Calculated properties

ScV4Ru5 in P4/mmm by r2SCAN -> scandium 3d occupation number per atom 1.9, barycentre of the filled part of the Sc 3d band referenced to the Fermi energy -2.62 eV, vanadium 3d occupation number per atom 3.8, barycentre of the filled part of the V 3d band referenced to the Fermi energy -2.81 eV, ruthenium 4d occupation number per atom 7.3, barycentre of the filled part of the Ru 4d band referenced to the Fermi energy -3.38 eV
Bi2Sc5 in Cmcm, No. 63 by r2SCAN -> scandium 3d occupation number per atom 1.9, barycentre of the filled part of the Sc 3d band referenced to the Fermi energy -1.29 eV, bismuth 6s occupation number per atom 1.6, barycentre of the filled part of the Bi 6s band referenced to the Fermi energy -11.63 eV, bismuth 6p occupation number per atom 4.0, barycentre of the filled part of the Bi 6p band referenced to the Fermi energy -3.26 eV
CeCl5Y in P21/m, No. 11 by r2SCAN+U -> cerium 5d occupation number per atom 1.4, occupied Ce 5d band center relative to the valence band maximum -4.89 eV, cerium 4f occupation number per atom 1.3, occupied Ce 4f band center relative to the valence band maximum -1.08 eV, yttrium 4d occupation number per atom 1.5, occupied Y 4d band center relative to the valence band maximum -4.50 eV
AuCsPSSe2 in C2/m, No. 12 by r2SCAN+rVV10 -> cesium 5p occupation number per atom 6.0, occupied Cs 5p band center relative to the valence band maximum -7.67 eV, gold 5d occupation number per atom 9.6, occupied Au 5d band center relative to the valence band maximum -3.04 eV, phosphorus 3p occupation number per atom 3.0, selenium 4p occupation number per atom 4.5
La3IrC4 in C2/m by r2SCAN -> lanthanum 5d occupation number per atom 2.0, barycentre of the filled part of the La 5d band referenced to the Fermi energy -2.87 eV, lanthanum 4f occupation number per atom 0.2, barycentre of the filled part of the La 4f band referenced to the Fermi energy -2.50 eV, iridium 5d occupation number per atom 7.7, barycentre of the filled part of the Ir 5d band referenced to the Fermi energy -3.42 eV
As2Na3SbSr3 in P-62m, No. 189 by r2SCAN+rVV10 -> arsenic 4p occupation number per atom 4.9, occupied As 4p band center relative to the valence band maximum -1.20 eV
Br2Hg2Sn in R-3m, No. 166 by r2SCAN+rVV10 -> mercury 5d occupation number per atom 10, occupied Hg 5d band center relative to the valence band maximum -5.51 eV, tin 5s occupation number per atom 2.0, occupied Sn 5s band center relative to the valence band maximum -6.17 eV, tin 5p occupation number per atom 1.5, bromine 4p occupation number per atom 5.3
B6CrMg2 in Pbam, No. 55 by r2SCAN -> chromium 3d occupation number per atom 4.9, barycentre of the filled part of the Cr 3d band referenced to the Fermi energy -2.83 eV, boron 2p occupation number per atom 2.8, barycentre of the filled part of the B 2p band referenced to the Fermi energy -4.31 eV
Li3PaSn2Te6 in C2/m, No. 12 by r2SCAN+rVV10 -> protactinium 6d occupation number per atom 2.9, protactinium 5f occupation number per atom 1.7, occupied Pa 5f band center relative to the valence band maximum -1.38 eV, tin 5s occupation number per atom 1.9, occupied Sn 5s band center relative to the valence band maximum -5.71 eV, tin 5p occupation number per atom 1.9
Eu11Zn6Sb12 in C2/m by r2SCAN+rVV10 -> europium 5d occupation number per atom 1.7, europium 4f occupation number per atom 6.9, barycentre of the filled part of the Eu 4f band referenced to the Fermi energy -0.39 eV, zinc 3d occupation number per atom 10, barycentre of the filled part of the Zn 3d band referenced to the Fermi energy -7.97 eV, antimony 5s occupation number per atom 1.5
Cl3F3Mn2Na2 in R32, No. 155 by r2SCAN+U -> manganese 3d occupation number per atom 5.2, occupied Mn 3d band center relative to the valence band maximum -2.15 eV, chlorine 3p occupation number per atom 5.7, occupied Cl 3p band center relative to the valence band maximum -2.41 eV, fluorine 2p occupation number per atom 5.8, occupied F 2p band center relative to the valence band maximum -3.75 eV
La2Pd4Sn3Ge in P-4m2 by r2SCAN -> tin 5s occupation number per atom 1.4, barycentre of the filled part of the Sn 5s band referenced to the Fermi energy -7.69 eV, tin 5p occupation number per atom 2.7, barycentre of the filled part of the Sn 5p band referenced to the Fermi energy -2.79 eV, germanium 4s occupation number per atom 1.5, barycentre of the filled part of the Ge 4s band referenced to the Fermi energy -8.58 eV
MnNi2S6 in C2/m, No. 12 by r2SCAN+rVV10 -> nickel 3d occupation number per atom 8.4, occupied Ni 3d band center relative to the valence band maximum -3.35 eV, manganese 3d occupation number per atom 5.3, occupied Mn 3d band center relative to the valence band maximum -3.65 eV, sulfur 3p occupation number per atom 4.5, occupied S 3p band center relative to the valence band maximum -3.57 eV
Sc4AuAsTe2 in P2/m by r2SCAN -> arsenic 4p occupation number per atom 4.1, barycentre of the filled part of the As 4p band referenced to the Fermi energy -3.20 eV, tellurium 5s occupation number per atom 1.7, barycentre of the filled part of the Te 5s band referenced to the Fermi energy -12.30 eV, tellurium 5p occupation number per atom 4.7, barycentre of the filled part of the Te 5p band referenced to the Fermi energy -3.88 eV
CeGaSn2Cl8 in P-1 by r2SCAN+U -> cerium 5d occupation number per atom 1.5, cerium 4f occupation number per atom 1.2, occupied Ce 4f band center relative to the valence band maximum -0.13 eV, gallium 4s occupation number per atom 2.0, occupied Ga 4s band center relative to the valence band maximum -2.97 eV, gallium 4p occupation number per atom 0.8
C22H18 in P-1, No. 2 by r2SCAN+rVV10 -> carbon 2p occupation number per atom 3.0, occupied C 2p band center relative to the valence band maximum -4.62 eV, hydrogen 1s occupation number per atom 0.7, occupied H 1s band center relative to the valence band maximum -6.19 eV
C3H6N4O3 in C2/c by r2SCAN+rVV10 -> carbon 2p occupation number per atom 1.7, occupied C 2p band center relative to the valence band maximum -6.15 eV, hydrogen 1s occupation number per atom 0.5, occupied H 1s band center relative to the valence band maximum -7.42 eV, oxygen 2p occupation number per atom 4.7, occupied O 2p band center relative to the valence band maximum -2.57 eV
NbCoNi4 in F-43m by r2SCAN -> niobium 4d occupation number per atom 4.4, barycentre of the filled part of the Nb 4d band referenced to the Fermi energy -3.05 eV, cobalt 3d occupation number per atom 7.7, barycentre of the filled part of the Co 3d band referenced to the Fermi energy -2.38 eV, nickel 3d occupation number per atom 8.8, barycentre of the filled part of the Ni 3d band referenced to the Fermi energy -2.35 eV
C17H12Cl5N4Re in P-1 by r2SCAN+rVV10 -> hydrogen 1s occupation number per atom 0.7, occupied H 1s band center relative to the valence band maximum -6.45 eV, chlorine 3p occupation number per atom 5.3, occupied Cl 3p band center relative to the valence band maximum -2.97 eV
Rb4P2S6·6H2O in P21/c, No. 14 by r2SCAN -> rubidium 4p occupation number per atom 6.0, occupied Rb 4p band center relative to the valence band maximum -9.90 eV, hydrogen 1s occupation number per atom 0.4, occupied H 1s band center relative to the valence band maximum -7.76 eV, phosphorus 3p occupation number per atom 2.3, occupied P 3p band center relative to the valence band maximum -4.69 eV
EuO4Sc2 in Fd-3m, No. 227 by r2SCAN -> oxygen 2p occupation number per atom 4.9, occupied O 2p band center relative to the valence band maximum -5.49 eV
ReSi2Zr in Pbam, No. 55 by r2SCAN -> zirconium 4d occupation number per atom 3.2, barycentre of the filled part of the Zr 4d band referenced to the Fermi energy -2.90 eV, rhenium 5d occupation number per atom 6.2, barycentre of the filled part of the Re 5d band referenced to the Fermi energy -3.18 eV, silicon 3p occupation number per atom 2.8, barycentre of the filled part of the Si 3p band referenced to the Fermi energy -4.08 eV
HfS3 in P21/m by r2SCAN+rVV10 -> hafnium 5d occupation number per atom 2.7, sulfur 3p occupation number per atom 4.4, occupied S 3p band center relative to the valence band maximum -2.91 eV
O4VZr in I41md, No. 109 by r2SCAN+U -> zirconium 4d occupation number per atom 1.7, occupied Zr 4d band center relative to the valence band maximum -4.68 eV, vanadium 3d occupation number per atom 2.9, occupied V 3d band center relative to the valence band maximum -3.65 eV, oxygen 2p occupation number per atom 4.9, occupied O 2p band center relative to the valence band maximum -3.73 eV
ErTlZn in P63/mmc, No. 194 by r2SCAN -> thallium 6p occupation number per atom 3.0, barycentre of the filled part of the Tl 6p band referenced to the Fermi energy -2.38 eV
Cu2SbY2 in P4/mbm, No. 127 by r2SCAN -> yttrium 4d occupation number per atom 2.2, barycentre of the filled part of the Y 4d band referenced to the Fermi energy -2.28 eV, copper 3d occupation number per atom 9.7, barycentre of the filled part of the Cu 3d band referenced to the Fermi energy -3.40 eV, antimony 5s occupation number per atom 1.6, barycentre of the filled part of the Sb 5s band referenced to the Fermi energy -10.01 eV
Y8Pt3Te4S in R-3m by r2SCAN+rVV10 -> yttrium 4d occupation number per atom 2.0, barycentre of the filled part of the Y 4d band referenced to the Fermi energy -2.96 eV, platinum 5d occupation number per atom 9.0, barycentre of the filled part of the Pt 5d band referenced to the Fermi energy -3.75 eV, tellurium 5s occupation number per atom 1.7, barycentre of the filled part of the Te 5s band referenced to the Fermi energy -12.09 eV
Mg6Sn3Sr2 in P-62m, No. 189 by r2SCAN -> tin 5s occupation number per atom 1.7, barycentre of the filled part of the Sn 5s band referenced to the Fermi energy -7.40 eV, tin 5p occupation number per atom 4.3, barycentre of the filled part of the Sn 5p band referenced to the Fermi energy -2.01 eV
InO12Tc3 in R3c, No. 161 by r2SCAN -> oxygen 2p occupation number per atom 4.6, occupied O 2p band center relative to the valence band maximum -1.59 eV
rutile F2Mn by r2SCAN+U -> manganese 3d occupation number per atom 5.1, occupied Mn 3d band center relative to the valence band maximum -1.73 eV, fluorine 2p occupation number per atom 5.8, occupied F 2p band center relative to the valence band maximum -4.50 eV
Nd(HCO2)3 in R3m by r2SCAN -> neodymium 5d occupation number per atom 1.1, occupied Nd 5d band center relative to the valence band maximum -3.68 eV, hydrogen 1s occupation number per atom 0.8, occupied H 1s band center relative to the valence band maximum -5.43 eV, carbon 2p occupation number per atom 1.9, occupied C 2p band center relative to the valence band maximum -5.73 eV
BrClNi2Se2 in Pmm2, No. 25 by r2SCAN+rVV10 -> nickel 3d occupation number per atom 8.6, barycentre of the filled part of the Ni 3d band referenced to the Fermi energy -2.63 eV, selenium 4p occupation number per atom 4.3, barycentre of the filled part of the Se 4p band referenced to the Fermi energy -3.83 eV, bromine 4p occupation number per atom 5.3, barycentre of the filled part of the Br 4p band referenced to the Fermi energy -3.43 eV